Task: estimate the HSE06 + spin-orbit coupling result for the SiGe (Ge content 6.25%)/Si0.875Ge0.03125Sn0.09375 heterojunction, pseudomorphic on Si0.75Ge0.25(001).
Answer: conduction band step from Si0.9375Ge0.0625 to Si0.875Ge0.03125Sn0.09375 0.0935 eV, valence band step from Si0.875Ge0.03125Sn0.09375 to Si0.9375Ge0.0625 -0.269 eV, calculated E_g(Si0.9375Ge0.0625) 0.978 eV and calculated E_g(Si0.875Ge0.03125Sn0.09375) 0.802 eV

Q: What does HSE06 + spin-orbit coupling give for the In0.0625Ga0.9375As0.875P0.125/GaAsSb (Sb content 18.75%) heterojunction, pseudomorphic on GaAs(110)?
A: The conduction band step from In0.0625Ga0.9375As0.875P0.125 to GaAs0.8125Sb0.1875 is 0.072 eV, the valence band step from GaAs0.8125Sb0.1875 to In0.0625Ga0.9375As0.875P0.125 is -0.353 eV, the calculated E_g(In0.0625Ga0.9375As0.875P0.125) is 1.323 eV and the calculated E_g(GaAs0.8125Sb0.1875) is 1.042 eV.

Q: What does HSE06 + spin-orbit coupling give for the CdSSe (Se content 12.5%)/ZnSeTe (Te content 56.25%) heterojunction, pseudomorphic on InP(001)?
A: The conduction band step from CdS0.875Se0.125 to ZnSe0.4375Te0.5625 is 0.956 eV, the valence band step from ZnSe0.4375Te0.5625 to CdS0.875Se0.125 is -1.032 eV, the calculated E_g(CdS0.875Se0.125) is 1.969 eV and the calculated E_g(ZnSe0.4375Te0.5625) is 1.893 eV.

Task: estimate the HSE06 + spin-orbit coupling result for the indium phosphide/InAlAs (In content 81.25%) heterojunction, pseudomorphic on InP(110).
Answer: conduction band step from InP to In0.8125Al0.1875As -0.144 eV, valence band step from In0.8125Al0.1875As to InP -0.467 eV, calculated E_g(InP) 1.384 eV and calculated E_g(In0.8125Al0.1875As) 0.773 eV

Task: estimate the HSE06 + spin-orbit coupling result for the germanium/SiGe (Ge content 21.875%) heterojunction, pseudomorphic on Si0.3125Ge0.6875(001).
Answer: conduction band step from Ge to Si0.78125Ge0.21875 -0.538 eV, valence band step from Si0.78125Ge0.21875 to Ge 0.584 eV, calculated E_g(Ge) 0.699 eV and calculated E_g(Si0.78125Ge0.21875) 0.746 eV

Task: estimate the a dielectric-dependent hybrid + spin-orbit coupling result for β-Al1.5In0.5O3/β-AlIn0.5Ga0.5O3 on β-AlIn0.5Ga0.5O3(010).
Answer: conduction band step from β-Al1.5In0.5O3 to β-AlIn0.5Ga0.5O3 -0.728 eV, calculated E_g(β-Al1.5In0.5O3) 6.02 eV and calculated E_g(β-AlIn0.5Ga0.5O3) 5.14 eV

Q: What does HSE06 + spin-orbit coupling give for the InAlP (In content 81.25%)/InGaP (In content 81.25%) heterojunction, pseudomorphic on In0.8125Ga0.1875P(110)?
A: The conduction band step from In0.8125Al0.1875P to In0.8125Ga0.1875P is -0.207 eV, the valence band step from In0.8125Ga0.1875P to In0.8125Al0.1875P is -0.094 eV, the calculated E_g(In0.8125Al0.1875P) is 1.826 eV and the calculated E_g(In0.8125Ga0.1875P) is 1.524 eV.

Q: What does HSE06 + spin-orbit coupling give for the gallium arsenide/InAlP (In content 31.25%) heterojunction, pseudomorphic on GaAs(110)?
A: The conduction band step from GaAs to In0.3125Al0.6875P is 0.0504 eV, the valence band step from In0.3125Al0.6875P to GaAs is 0.817 eV, the calculated E_g(GaAs) is 1.30 eV and the calculated E_g(In0.3125Al0.6875P) is 2.17 eV.

Task: estimate the HSE06 + spin-orbit coupling result for Zn0.4375Cd0.5625Se/CdS0.875Te0.125 on Zn0.4375Cd0.5625Se(001).
Answer: conduction band step from Zn0.4375Cd0.5625Se to CdS0.875Te0.125 -0.147 eV, valence band step from CdS0.875Te0.125 to Zn0.4375Cd0.5625Se 0.0938 eV, calculated E_g(Zn0.4375Cd0.5625Se) 1.69 eV and calculated E_g(CdS0.875Te0.125) 1.64 eV

Q: What does HSE06 + spin-orbit coupling give for Zn0.6875Cd0.3125Se/Zn0.5625Cd0.1875Mg0.25S0.3125Se0.6875 on Zn0.75Cd0.25Se(001)?
A: The conduction band step from Zn0.6875Cd0.3125Se to Zn0.5625Cd0.1875Mg0.25S0.3125Se0.6875 is 0.242 eV, the valence band step from Zn0.5625Cd0.1875Mg0.25S0.3125Se0.6875 to Zn0.6875Cd0.3125Se is 0.324 eV, the calculated E_g(Zn0.6875Cd0.3125Se) is 1.91 eV and the calculated E_g(Zn0.5625Cd0.1875Mg0.25S0.3125Se0.6875) is 2.47 eV.

Q: What does HSE06 + spin-orbit coupling give for the AlGaAs (Al content 62.5%)/InAlP (In content 25%) heterojunction, pseudomorphic on GaAs(001)?
A: The conduction band step from Al0.625Ga0.375As to In0.25Al0.75P is -0.401 eV, the valence band step from In0.25Al0.75P to Al0.625Ga0.375As is 0.496 eV, the calculated E_g(Al0.625Ga0.375As) is 1.95 eV and the calculated E_g(In0.25Al0.75P) is 2.05 eV.

Q: What does HSE06 + spin-orbit coupling give for In0.1875Ga0.8125N/AlN on Al0.1875Ga0.8125N(0001)?
A: The conduction band step from In0.1875Ga0.8125N to AlN is 1.93 eV, the calculated E_g(In0.1875Ga0.8125N) is 2.39 eV and the calculated E_g(AlN) is 5.18 eV.

Task: estimate the HSE06 + spin-orbit coupling result for the InAlSb (In content 75%)/InGaSb (In content 87.5%) heterojunction, pseudomorphic on InSb(001) (remark: a layer has next to no gap).
Answer: conduction band step from In0.75Al0.25Sb to In0.875Ga0.125Sb -0.322 eV, valence band step from In0.875Ga0.125Sb to In0.75Al0.25Sb -0.089 eV, calculated E_g(In0.75Al0.25Sb) 0.387 eV and calculated E_g(In0.875Ga0.125Sb) -0.024 eV

Task: estimate the HSE06 + spin-orbit coupling result for Al0.4375Ga0.5625As/Zn0.6875Mg0.3125S0.5625Se0.4375 on Ge(110) (remark: this method failed a lab check: barrier for electrons).
Answer: conduction band step from Al0.4375Ga0.5625As to Zn0.6875Mg0.3125S0.5625Se0.4375 -0.344 eV

Q: What does HSE06 + spin-orbit coupling give for the GaAsSb (Sb content 18.75%)/InGaP (In content 50%) heterojunction, pseudomorphic on GaAs(001)?
A: The conduction band step from GaAs0.8125Sb0.1875 to In0.5Ga0.5P is 0.187 eV, the valence band step from In0.5Ga0.5P to GaAs0.8125Sb0.1875 is 0.763 eV, the calculated E_g(GaAs0.8125Sb0.1875) is 0.989 eV and the calculated E_g(In0.5Ga0.5P) is 1.940 eV.

Task: estimate the a dielectric-dependent hybrid + spin-orbit coupling result for β-Al0.25In0.25Ga1.5O3/β-Al0.75In0.5Ga0.75O3 on β-Ga2O3(−201).
Answer: conduction band step from β-Al0.25In0.25Ga1.5O3 to β-Al0.75In0.5Ga0.75O3 0.082 eV, calculated E_g(β-Al0.25In0.25Ga1.5O3) 5.051 eV and calculated E_g(β-Al0.75In0.5Ga0.75O3) 4.969 eV

Q: What does HSE06 + spin-orbit coupling give for Zn0.3125Mg0.6875S0.9375Te0.0625/Hg0.0625Mg0.9375S0.9375Te0.0625 on GaAs(001)?
A: The conduction band step from Zn0.3125Mg0.6875S0.9375Te0.0625 to Hg0.0625Mg0.9375S0.9375Te0.0625 is -0.349 eV, the valence band step from Hg0.0625Mg0.9375S0.9375Te0.0625 to Zn0.3125Mg0.6875S0.9375Te0.0625 is 0.155 eV, the calculated E_g(Zn0.3125Mg0.6875S0.9375Te0.0625) is 3.323 eV and the calculated E_g(Hg0.0625Mg0.9375S0.9375Te0.0625) is 3.129 eV.

Task: estimate the HSE06 + spin-orbit coupling result for the silicon/SiGe (Ge content 50%) heterojunction, pseudomorphic on Si(110).
Answer: conduction band step from Si to Si0.5Ge0.5 0.110 eV, valence band step from Si0.5Ge0.5 to Si -0.539 eV, calculated E_g(Si) 1.123 eV and calculated E_g(Si0.5Ge0.5) 0.693 eV
When the interface of Si with Si0.5Ge0.5 is measured, the conduction band offset is 185 meV, or 0.185 eV (Si0.5Ge0.5's edge is the higher, film, 298 K, strain-symmetrized superlattice, I-V transport) and the valence band offset is 240 meV (Si0.5Ge0.5's edge is the higher, film, strained, on Si0.75Ge0.25 buffer, error 60 meV, in situ x-ray photoemission).

Q: What does HSE06 + spin-orbit coupling give for the zinc oxide/MgZnO (Mg content 37.5%) heterojunction, pseudomorphic on Al0.5Ga0.5N(10−10)?
A: The conduction band step from ZnO to Mg0.375Zn0.625O is 0.463 eV, the calculated E_g(ZnO) is 2.49 eV and the calculated E_g(Mg0.375Zn0.625O) is 3.35 eV.

Q: What does HSE06 + spin-orbit coupling give for the AlAsP (P content 56.25%)/InGaP (In content 37.5%) heterojunction, pseudomorphic on GaAs(001)?
A: The conduction band step from AlAs0.4375P0.5625 to In0.375Ga0.625P is 0.352 eV, the valence band step from In0.375Ga0.625P to AlAs0.4375P0.5625 is -0.303 eV, the calculated E_g(AlAs0.4375P0.5625) is 1.902 eV and the calculated E_g(In0.375Ga0.625P) is 1.951 eV.

Task: estimate the HSE06 + spin-orbit coupling result for the SiGe (Ge content 3.125%)/SiGe (Ge content 62.5%) heterojunction, pseudomorphic on Si(110).
Answer: conduction band step from Si0.96875Ge0.03125 to Si0.375Ge0.625 0.124 eV, valence band step from Si0.375Ge0.625 to Si0.96875Ge0.03125 -0.643 eV, calculated E_g(Si0.96875Ge0.03125) 1.09 eV and calculated E_g(Si0.375Ge0.625) 0.575 eV

Q: What does HSE06 + spin-orbit coupling give for the cadmium sulfide/magnesium sulfide heterojunction, pseudomorphic on GaAs(001)?
A: The conduction band step from CdS to MgS is 1.489 eV, the valence band step from MgS to CdS is 1.003 eV, the calculated E_g(CdS) is 2.043 eV and the calculated E_g(MgS) is 4.534 eV.

Task: estimate the HSE06 + spin-orbit coupling result for the InAlP (In content 18.75%)/GaAsP (P content 50%) heterojunction, pseudomorphic on AlP(001).
Answer: conduction band step from In0.1875Al0.8125P to GaAs0.5P0.5 0.530 eV, valence band step from GaAs0.5P0.5 to In0.1875Al0.8125P -0.777 eV, calculated E_g(In0.1875Al0.8125P) 2.120 eV and calculated E_g(GaAs0.5P0.5) 1.873 eV

Task: estimate the HSE06 + spin-orbit coupling result for the GaAsSb (Sb content 93.75%)/aluminum arsenide heterojunction, pseudomorphic on AlAs0.6Sb0.4(001).
Answer: conduction band step from GaAs0.0625Sb0.9375 to AlAs -0.282 eV, valence band step from AlAs to GaAs0.0625Sb0.9375 1.28 eV, calculated E_g(GaAs0.0625Sb0.9375) 0.668 eV and calculated E_g(AlAs) 1.67 eV

Task: estimate the HSE06 + spin-orbit coupling result for the gallium phosphide/GaAsP (P content 81.25%) heterojunction, pseudomorphic on GaP(001).
Answer: conduction band step from GaP to GaAs0.1875P0.8125 -0.011 eV, valence band step from GaAs0.1875P0.8125 to GaP -0.165 eV, calculated E_g(GaP) 2.218 eV and calculated E_g(GaAs0.1875P0.8125) 2.042 eV

Task: estimate the HSE06 + spin-orbit coupling result for CdSe0.25Te0.75/Hg0.5625Mg0.4375Te on CdSe0.25Te0.75(001).
Answer: conduction band step from CdSe0.25Te0.75 to Hg0.5625Mg0.4375Te -0.045 eV, valence band step from Hg0.5625Mg0.4375Te to CdSe0.25Te0.75 -0.119 eV, calculated E_g(CdSe0.25Te0.75) 1.148 eV and calculated E_g(Hg0.5625Mg0.4375Te) 0.983 eV

Q: What does HSE06 + spin-orbit coupling give for AlAs0.625Sb0.375/InP on InP(001)?
A: The conduction band step from AlAs0.625Sb0.375 to InP is -0.530 eV, the valence band step from InP to AlAs0.625Sb0.375 is 0.392 eV, the calculated E_g(AlAs0.625Sb0.375) is 1.523 eV and the calculated E_g(InP) is 1.384 eV.

Q: What does HSE06 + spin-orbit coupling give for the indium phosphide/In0.25Al0.6875Ga0.0625As heterojunction, pseudomorphic on InP(001)?
A: The conduction band step from InP to In0.25Al0.6875Ga0.0625As is 0.480 eV, the valence band step from In0.25Al0.6875Ga0.0625As to InP is -0.165 eV, the calculated E_g(InP) is 1.384 eV and the calculated E_g(In0.25Al0.6875Ga0.0625As) is 1.699 eV.

Q: What does HSE06 + spin-orbit coupling give for the In0.1875Ga0.8125As0.3125Sb0.6875/AlGaSb (Al content 75%) heterojunction, pseudomorphic on InAs(001)?
A: The conduction band step from In0.1875Ga0.8125As0.3125Sb0.6875 to Al0.75Ga0.25Sb is 0.752 eV, the valence band step from Al0.75Ga0.25Sb to In0.1875Ga0.8125As0.3125Sb0.6875 is 0.221 eV, the calculated E_g(In0.1875Ga0.8125As0.3125Sb0.6875) is 0.340 eV and the calculated E_g(Al0.75Ga0.25Sb) is 1.31 eV.